First-principles data

## Eu2CsI5 (P2_1/c, No. 14)
r2SCAN+rVV10 results
elastic constant C44: 11.0 GPa
elastic constant C55: 11.2 GPa
elastic constant C66: 14.4 GPa
elastic constant C15: 0.5 GPa
elastic constant C25: -0.3 GPa
elastic constant C35: 0.0 GPa

## AlCu2BS4 (I-4, No. 82)
DFT (r2SCAN) results
conduction-band effective mass: 0.48 m_0